DFT results

orthorhombic Au4BaSn (space group Cmcm)
functional: r²SCAN
per-atom electron population of the occupied Ba(5p) states: 6.0
centroid of the occupied Ba 5p PDOS (E_F = 0): -13.96 eV
per-atom electron population of the occupied Au(5d) states: 9.8
centroid of the occupied Au 5d PDOS (E_F = 0): -4.34 eV
per-atom electron population of the occupied Sn(5s) states: 1.6
centroid of the occupied Sn 5s PDOS (E_F = 0): -7.87 eV